First-principles data

With DFT (r2SCAN), we obtain for LaPt3Cu2 [P6/mmm] a field gradient Vzz (La) of 6.74 ×10²¹ V/m², a field gradient's asymmetry (La) of 0.00, a quadrupole coupling size (La) of 33.6 MHz, a highest NQR line (La) of 7.19 MHz, a field gradient Vzz (Cu) of -5.87 ×10²¹ V/m² and a field gradient's asymmetry (Cu) of 0.00. Calculations on MgGaRhO4 [Imma] with DFT (r2SCAN) yield a rms displacement at 298 K (Mg, a) of 0.064 Å, a rms displacement at 298 K (Mg, b) of 0.068 Å, a rms displacement at 298 K (Mg, c) of 0.070 Å, a rms displacement at 298 K (Ga, a) of 0.060 Å, a rms displacement at 298 K (Ga, b) of 0.058 Å and a rms displacement at 298 K (Ga, c) of 0.060 Å. Calculations on BaSe3 [Pc] (at 300 K) with r2SCAN+rVV10 yield a median free path (heat carriers) of 4.6 nm, a median speed (heat carriers) of 1.3 km/s and a median lifetime (heat carriers) of 3.4 ps. With r2SCAN+rVV10 with HSE06 band edges, we obtain for R-3m Cs2O(10-14) with a Fm-3m RbI(100) overlayer, lattice match 3 a valence offset (film less substrate) of -2.53 eV and a conduction offset (film less substrate) of -0.192 eV. With r2SCAN+rVV10, we obtain for non-crystalline Sn-Ga-In-Zn-O (cation ratio Sn:Ga:In:Zn = 28:27:27:18) (remark: a learned potential made the glass) a Cahill-Pohl minimum thermal conductivity at 300 K of 0.94 W/(m K), a Cahill-Pohl minimum thermal conductivity at high temperature of 1.1 W/(m K), a longitudinal speed of sound of 5.07 km/s and a transverse speed of sound of 2.56 km/s. Calculations on Na3VO2S2 [Pbca] with hybrid DFT (HSE06) yield a calculated band gap of 3.38 eV. Calculations on Sr2Ru2Rh3B4 [Fmmm] with DFT (r2SCAN) yield a quadrupole coupling size (Ru) of 152 MHz, a highest NQR line (Ru) of 44.4 MHz, a field gradient Vzz (B) of 0.99 ×10²¹ V/m², a field gradient's asymmetry (B) of 0.01, a quadrupole coupling size (B) of 0.974 MHz and a highest NQR line (B) of 0.487 MHz. With DFT (r2SCAN), we obtain for GaRuO4 [P21/c] (remark: without LO-TO splitting) a highest zone-center phonon frequency of 780 cm-1.